Formula, Space group, Method, Remark, Result
AuRh3, P-6m2, PBEsol, -, elastic constant C13 180.4 GPa; elastic constant C33 367.2 GPa; elastic constant C44 48.97 GPa; Drude plasma energy (mean over directions) 5.958 eV; Drude plasma energy (in the basal plane) 6.216 eV; Drude plasma energy (along c) 5.406 eV
InAl2, P-3m1, WC, -, elastic constant C13 40.59 GPa; elastic constant C33 78.58 GPa; elastic constant C44 1.91 GPa; Poisson's ratio (Hill average) 0.443
Na2InSbI6, R3, PBEsol, -, elastic constant C13 12.72 GPa; elastic constant C33 20.92 GPa; elastic constant C44 7.39 GPa; Poisson's ratio (Hill average) 0.357; longitudinal speed of sound in a polycrystal 2.172 km/s; transverse speed of sound in a polycrystal 1.024 km/s
CoRu3Ni4, P4/mmm, r²SCAN, doubtful: the cell isn't fully relaxed, elastic constant C13 240.7 GPa; elastic constant C33 255.8 GPa; elastic constant C44 169.6 GPa; largest spin moment on one atom 2.039 μB; Poisson's ratio (Hill average) 0.377; longitudinal speed of sound in a polycrystal 5.652 km/s
RbK2I3, P-3m1, PBEsol, -, elastic constant C13 9.64 GPa; elastic constant C33 16.22 GPa; elastic constant C44 9.60 GPa; Poisson's ratio (Hill average) 0.288; longitudinal speed of sound in a polycrystal 2.410 km/s; transverse speed of sound in a polycrystal 1.315 km/s
Ba3Cd3SbAs2H3, R3, PBEsol, -, elastic constant C13 24.39 GPa; elastic constant C33 47.05 GPa; elastic constant C44 33.06 GPa; Poisson's ratio (Hill average) 0.232; longitudinal speed of sound in a polycrystal 3.638 km/s; transverse speed of sound in a polycrystal 2.149 km/s
ordered CdS0.2Se0.8, R3m, PBEsol, -, elastic constant C13 38.17 GPa; elastic constant C33 84.97 GPa; elastic constant C44 13.60 GPa; Poisson's ratio (Hill average) 0.365; longitudinal speed of sound in a polycrystal 3.681 km/s; transverse speed of sound in a polycrystal 1.695 km/s
TaNi2Cu, I-4m2, PBEsol, -, "elastic constant C13 182.5 GPa; elastic constant C33 303.5 GPa; elastic constant C44 112.5 GPa; Drude plasma energy (mean over directions) 3.840 eV; Drude plasma energy (in the basal plane) 4.508 eV; resistivity times mean free path, ρλ (mean over directions) 9.868 10⁻¹⁶ Ω m²"
LiBaSb, P-6m2, PBEsol, -, elastic constant C13 12.62 GPa; elastic constant C33 64.24 GPa; elastic constant C44 16.99 GPa; Poisson's ratio (Hill average) 0.222; longitudinal speed of sound in a polycrystal 3.578 km/s; transverse speed of sound in a polycrystal 2.138 km/s
MoSeTe, R3m, rev-vdW-DF2, -, elastic constant C13 14.84 GPa; elastic constant C33 42.68 GPa; elastic constant C44 16.81 GPa; Poisson's ratio (Hill average) 0.217
ordered Ga0.25Al0.75P0.75As0.25, R3m, r²SCAN, -, elastic constant C13 42.46 GPa; elastic constant C33 173.5 GPa; elastic constant C44 45.24 GPa; Poisson's ratio (Hill average) 0.252; Vickers hardness (empirical estimate) 7.702 GPa; longitudinal speed of sound in a polycrystal 7.003 km/s
InAl4P5, R3m, PBEsol, -, elastic constant C13 45.06 GPa; elastic constant C33 158.1 GPa; elastic constant C44 36.97 GPa; Poisson's ratio (Hill average) 0.280; Vickers hardness (empirical estimate) 6.387 GPa; longitudinal speed of sound in a polycrystal 6.875 km/s
MoMgZn2, P4/mmm, PBEsol, -, elastic constant C13 71.72 GPa; elastic constant C33 157.5 GPa; elastic constant C44 49.95 GPa; Drude plasma energy (mean over directions) 5.881 eV; Drude plasma energy (in the basal plane) 6.378 eV; Drude plasma energy (along c) 4.734 eV
CsLiZnO2, P3m1, PBEsol, -, elastic constant C13 33.35 GPa; elastic constant C33 153.6 GPa; elastic constant C44 30.99 GPa; Poisson's ratio (Hill average) 0.262; longitudinal speed of sound in a polycrystal 4.773 km/s; transverse speed of sound in a polycrystal 2.710 km/s